r²SCAN+rVV10 predicts that Zr–La–O glass (27.6 at.% Zr, 6.9 at.% La and 65.5 at.% O) (remark: a learned potential made the glass) has a vibrational entropy S_vib at room temperature of 2.43 k_B per atom and a zero-point energy of 64.5 meV per atom.